Ag$_{3}$PSe$_{4}$ in I-42m, tetragonal / HSE06 with spin–orbit coupling / intrinsic carrier conc. (T = 900 K) 2.4e+16 cm⁻³
CuCoSnS4 in Imma / r2SCAN with spin–orbit coupling (remark: The undoped crystal's own electrons and holes change the coefficient by 10 μV/K or more up to 10¹⁹ per cm³ at 600 K and up to 10²⁰ at 900 K, and the second set's often at heavier doping and lower temperature too. Those values, of which some even have their sign reversed, hang on the gap, and on giving electrons and holes the same relaxation time. r2SCAN usually makes a gap too narrow) / intrinsic carrier conc. (T = 300 K) 1.7e+15 cm⁻³ / intrinsic carrier conc. (T = 600 K) 1.3e+18 cm⁻³ / intrinsic carrier conc. (T = 900 K) 1.7e+19 cm⁻³
praseodymium palladium phosphide (PrPdP) in P6$_{3}$/mmc, hexagonal / HSE06 hybrid DFT / intrinsic carrier conc. (T = 300 K) 9.6e+20 cm⁻³ / intrinsic carrier conc. (T = 600 K) 1e+21 cm⁻³ / intrinsic carrier conc. (T = 900 K) 1.1e+21 cm⁻³
strontium silver copper oxide (Sr$_{2}$AgCuO$_{4}$) in P4/mmm, tetragonal / HSE06 with spin–orbit coupling / intrinsic carrier conc. (T = 300 K) 7.9e+20 cm⁻³ / intrinsic carrier conc. (T = 600 K) 8.2e+20 cm⁻³ / intrinsic carrier conc. (T = 900 K) 8.5e+20 cm⁻³
K3Cu3P2 in R-3m / r2SCAN with spin–orbit coupling (remark: The undoped crystal's own electrons and holes change the coefficient by 10 μV/K or more up to 10¹⁸ per cm³ at 900 K, and the second set's often at heavier doping and lower temperature too. Those values hang on the gap, and on giving electrons and holes the same relaxation time. r2SCAN usually makes a gap too narrow. HSE06 gives these bands a gap of 2.08 eV) / intrinsic carrier conc. (T = 900 K) 4e+16 cm⁻³
monoclinic Cu2GeS3 in Cc / r2SCAN with spin–orbit coupling (remark: The undoped crystal's own electrons and holes change the coefficient by 10 μV/K or more up to 10¹⁹ per cm³ at 600 K and up to 10¹⁹ at 900 K, and the second set's often at heavier doping and lower temperature too. Those values, of which some even have their sign reversed, hang on the gap, and on giving electrons and holes the same relaxation time. r2SCAN usually makes a gap too narrow. HSE06 gives these bands a gap of 1.20 eV) / intrinsic carrier conc. (T = 300 K) 2.1e+15 cm⁻³ / intrinsic carrier conc. (T = 600 K) 5.3e+17 cm⁻³ / intrinsic carrier conc. (T = 900 K) 6e+18 cm⁻³
ZnIn$_{3}$AsTe$_{4}$ in P1, triclinic / HSE06 with spin–orbit coupling / intrinsic carrier conc. (T = 600 K) 9.2e+13 cm⁻³ / intrinsic carrier conc. (T = 900 K) 9.8e+15 cm⁻³
BaLaAuSeS2 in Cmcm / r2SCAN with spin–orbit coupling / intrinsic carrier conc. (T = 900 K) 9.1e+14 cm⁻³
cadmium zinc oxide (Cd$_{3}$ZnO$_{4}$) in Pmn2$_{1}$, orthorhombic / r2SCAN with spin–orbit coupling (remark: The undoped crystal's own electrons and holes change the coefficient by 10 μV/K or more up to 10¹⁸ per cm³ at 300 K, up to 10¹⁹ at 600 K and up to 10²⁰ at 900 K, and the second set's often at heavier doping and lower temperature too. Those values, of which some even have their sign reversed, hang on the gap, and on giving electrons and holes the same relaxation time. r2SCAN usually makes a gap too narrow. HSE06 gives these bands a gap of 1.29 eV) / intrinsic carrier conc. (T = 300 K) 4.3e+16 cm⁻³ / intrinsic carrier conc. (T = 600 K) 1.8e+18 cm⁻³ / intrinsic carrier conc. (T = 900 K) 8.3e+18 cm⁻³
Li4Pt3Si in R32 / r2SCAN with spin–orbit coupling (remark: The undoped crystal's own electrons and holes change the coefficient by 10 μV/K or more up to 10²¹ per cm³ at 300 K, up to 10²¹ at 600 K and up to 10²¹ at 900 K, and the second set's often at heavier doping and lower temperature too. Those values hang on the overlap, and on giving electrons and holes the same relaxation time. HSE06 gives these bands no gap) / intrinsic carrier conc. (T = 300 K) 1.3e+21 cm⁻³ / intrinsic carrier conc. (T = 600 K) 1.4e+21 cm⁻³ / intrinsic carrier conc. (T = 900 K) 1.6e+21 cm⁻³
LaB$_{2}$C$_{2}$ in P4/mbm, tetragonal / r2SCAN with spin–orbit coupling (remark: The undoped crystal's own electrons and holes change the coefficient by 10 μV/K or more up to 10²¹ per cm³ at 300 K, up to 10²¹ at 600 K and up to 10²¹ at 900 K, and the second set's often at heavier doping and lower temperature too. Those values, of which some even have their sign reversed, hang on the overlap, and on giving electrons and holes the same relaxation time. r2SCAN can close a real gap) / intrinsic carrier conc. (T = 300 K) 3.4e+21 cm⁻³ / intrinsic carrier conc. (T = 600 K) 3.4e+21 cm⁻³ / intrinsic carrier conc. (T = 900 K) 3.5e+21 cm⁻³
barium zinc zirconium nitride (BaZnZr$_{2}$N$_{4}$) in Cmcm, orthorhombic / r2SCAN with spin–orbit coupling (remark: The undoped crystal's own electrons and holes change the coefficient by 10 μV/K or more up to 10¹⁹ per cm³ at 900 K, and the second set's often at heavier doping and lower temperature too. Those values hang on the gap, and on giving electrons and holes the same relaxation time. r2SCAN usually makes a gap too narrow. HSE06 gives these bands a gap of 1.49 eV) / intrinsic carrier conc. (T = 600 K) 1.9e+16 cm⁻³ / intrinsic carrier conc. (T = 900 K) 6.8e+17 cm⁻³
yttrium bismuth oxide (Y$_{3}$BiO$_{3}$) in C2/m, monoclinic / r2SCAN with spin–orbit coupling (remark: The undoped crystal's own electrons and holes change the coefficient by 10 μV/K or more up to 10¹⁹ per cm³ at 600 K and up to 10¹⁹ at 900 K, and the second set's often at heavier doping and lower temperature too. Those values hang on the gap, and on giving electrons and holes the same relaxation time. r2SCAN usually makes a gap too narrow. HSE06 gives these bands a gap of 0.70 eV) / intrinsic carrier conc. (T = 300 K) 1.3e+16 cm⁻³ / intrinsic carrier conc. (T = 600 K) 3.1e+18 cm⁻³ / intrinsic carrier conc. (T = 900 K) 2.3e+19 cm⁻³
K2Cu2ThS4 in C2/m / HSE06 with spin–orbit coupling / intrinsic carrier conc. (T = 900 K) 1.1e+15 cm⁻³
CuAlTeSe in I2$_{1}$2$_{1}$2$_{1}$, orthorhombic / HSE06 with spin–orbit coupling / intrinsic carrier conc. (T = 900 K) 7.3e+14 cm⁻³
In2SnTe in I-42d / HSE06 with spin–orbit coupling / intrinsic carrier conc. (T = 300 K) 2.5e+16 cm⁻³ / intrinsic carrier conc. (T = 600 K) 4.7e+17 cm⁻³ / intrinsic carrier conc. (T = 900 K) 1.9e+18 cm⁻³
Sc$_{2}$GeSe$_{4}$ in Fd-3m, cubic / r2SCAN with spin–orbit coupling (remark: The undoped crystal's own electrons and holes change the coefficient by 10 μV/K or more up to 10¹⁸ per cm³ at 600 K and up to 10¹⁹ at 900 K, and the second set's often at heavier doping and lower temperature too. Those values hang on the gap, and on giving electrons and holes the same relaxation time. r2SCAN usually makes a gap too narrow. HSE06 gives these bands a gap of 1.19 eV) / intrinsic carrier conc. (T = 600 K) 1.1e+17 cm⁻³ / intrinsic carrier conc. (T = 900 K) 3.2e+18 cm⁻³
trigonal GeSb$_{2}$Te$_{4}$ / HSE06 with spin–orbit coupling / intrinsic carrier conc. (T = 300 K) 2.2e+16 cm⁻³ / intrinsic carrier conc. (T = 600 K) 1.1e+18 cm⁻³ / intrinsic carrier conc. (T = 900 K) 7.1e+18 cm⁻³
Bi$_{2}$Cu$_{2}$O$_{2}$TeS in P4mm, tetragonal / r2SCAN with spin–orbit coupling (remark: The undoped crystal's own electrons and holes change the coefficient by 10 μV/K or more up to 10²⁰ per cm³ at 300 K, up to 10²⁰ at 600 K and up to 10²¹ at 900 K, and the second set's often at heavier doping and lower temperature too. Those values hang on the gap, and on giving electrons and holes the same relaxation time. r2SCAN usually makes a gap too narrow. HSE06 gives these bands a gap of 0.27 eV) / intrinsic carrier conc. (T = 300 K) 1.1e+19 cm⁻³ / intrinsic carrier conc. (T = 600 K) 5.5e+19 cm⁻³ / intrinsic carrier conc. (T = 900 K) 1.2e+20 cm⁻³
cadmium zinc telluride (CdZnTe$_{2}$) in Cm, monoclinic / HSE06 with spin–orbit coupling / intrinsic carrier conc. (T = 900 K) 8.2e+14 cm⁻³
orthorhombic Sr2Si in Pnma / r2SCAN with spin–orbit coupling (remark: The undoped crystal's own electrons and holes change the coefficient by 10 μV/K or more up to 10¹⁸ per cm³ at 600 K and up to 10¹⁹ at 900 K, and the second set's often at heavier doping and lower temperature too. Those values, of which some even have their sign reversed, hang on the gap, and on giving electrons and holes the same relaxation time. r2SCAN usually makes a gap too narrow) / intrinsic carrier conc. (T = 600 K) 1.3e+17 cm⁻³ / intrinsic carrier conc. (T = 900 K) 2.3e+18 cm⁻³
samarium telluride (SmTe$_{2}$) in P4/nmm, tetragonal / r2SCAN with spin–orbit coupling (remark: The undoped crystal's own electrons and holes change the coefficient by 10 μV/K or more up to 10²⁰ per cm³ at 300 K, up to 10²¹ at 600 K and up to 10²¹ at 900 K, and the second set's often at heavier doping and lower temperature too. Those values hang on the overlap, and on giving electrons and holes the same relaxation time. r2SCAN can close a real gap) / intrinsic carrier conc. (T = 300 K) 2.7e+21 cm⁻³ / intrinsic carrier conc. (T = 600 K) 2.7e+21 cm⁻³ / intrinsic carrier conc. (T = 900 K) 2.7e+21 cm⁻³
Cu$_{2}$CdSiSe$_{3}$S in Cm, monoclinic / r2SCAN with spin–orbit coupling (remark: The undoped crystal's own electrons and holes change the coefficient by 10 μV/K or more up to 10¹⁸ per cm³ at 900 K, and the second set's often at heavier doping and lower temperature too. Those values hang on the gap, and on giving electrons and holes the same relaxation time. r2SCAN usually makes a gap too narrow. HSE06 gives these bands a gap of 1.64 eV) / intrinsic carrier conc. (T = 600 K) 4.9e+15 cm⁻³ / intrinsic carrier conc. (T = 900 K) 2e+17 cm⁻³
Ag2MgSiTe4 in I-42m / HSE06 with spin–orbit coupling / intrinsic carrier conc. (T = 600 K) 1.2e+14 cm⁻³ / intrinsic carrier conc. (T = 900 K) 1.8e+16 cm⁻³
beta-SnS in Cmcm, orthorhombic / HSE06 with spin–orbit coupling / intrinsic carrier conc. (T = 300 K) 1.1e+14 cm⁻³ / intrinsic carrier conc. (T = 600 K) 7e+16 cm⁻³ / intrinsic carrier conc. (T = 900 K) 8.5e+17 cm⁻³
half-Heusler LaPdBi / r2SCAN with spin–orbit coupling (remark: The undoped crystal's own electrons and holes change the coefficient by 10 μV/K or more up to 10¹⁸ per cm³ at 300 K, up to 10¹⁹ at 600 K and up to 10²⁰ at 900 K, and the second set's often at heavier doping and lower temperature too. Those values, of which some even have their sign reversed, hang on the gap, and on giving electrons and holes the same relaxation time. HSE06 gives these bands a gap of 0.24 eV) / intrinsic carrier conc. (T = 300 K) 9.2e+17 cm⁻³ / intrinsic carrier conc. (T = 600 K) 1.2e+19 cm⁻³ / intrinsic carrier conc. (T = 900 K) 3.8e+19 cm⁻³
gallium aluminum arsenide (Ga$_{7}$AlAs$_{8}$) in F-43m, cubic / r2SCAN with spin–orbit coupling / intrinsic carrier conc. (T = 600 K) 6.1e+14 cm⁻³ / intrinsic carrier conc. (T = 900 K) 3.5e+16 cm⁻³
zirconium aluminum carbide (ZrAl$_{8}$C$_{7}$) in R-3m, rhombohedral / r2SCAN with spin–orbit coupling (remark: The undoped crystal's own electrons and holes change the coefficient by 10 μV/K or more up to 10²⁰ per cm³ at 300 K, up to 10²¹ at 600 K and up to 10²¹ at 900 K, and the second set's often at heavier doping and lower temperature too. Those values, of which some even have their sign reversed, hang on the overlap, and on giving electrons and holes the same relaxation time. r2SCAN can close a real gap. HSE06 gives these bands a gap of 0.30 eV) / intrinsic carrier conc. (T = 300 K) 8.9e+19 cm⁻³ / intrinsic carrier conc. (T = 600 K) 1.9e+20 cm⁻³ / intrinsic carrier conc. (T = 900 K) 2.9e+20 cm⁻³
Re2SbO6 in C2/c / r2SCAN with spin–orbit coupling (remark: The undoped crystal's own electrons and holes change the coefficient by 10 μV/K or more up to 10²¹ per cm³ at 300 K, up to 10²¹ at 600 K and up to 10²¹ at 900 K, and the second set's often at heavier doping and lower temperature too. Those values, of which some even have their sign reversed, hang on the overlap, and on giving electrons and holes the same relaxation time. r2SCAN can close a real gap. HSE06 gives these bands no gap) / intrinsic carrier conc. (T = 300 K) 1.9e+21 cm⁻³ / intrinsic carrier conc. (T = 600 K) 2e+21 cm⁻³ / intrinsic carrier conc. (T = 900 K) 2.1e+21 cm⁻³
Ru$_{2}$SbAs$_{3}$ in Pm, monoclinic / r2SCAN with spin–orbit coupling (remark: The undoped crystal's own electrons and holes change the coefficient by 10 μV/K or more up to 10¹⁹ per cm³ at 600 K and up to 10²⁰ at 900 K, and the second set's often at heavier doping and lower temperature too. Those values hang on the gap, and on giving electrons and holes the same relaxation time. r2SCAN usually makes a gap too narrow. HSE06 gives these bands a gap of 0.64 eV) / intrinsic carrier conc. (T = 300 K) 7.3e+16 cm⁻³ / intrinsic carrier conc. (T = 600 K) 5.9e+18 cm⁻³ / intrinsic carrier conc. (T = 900 K) 3.7e+19 cm⁻³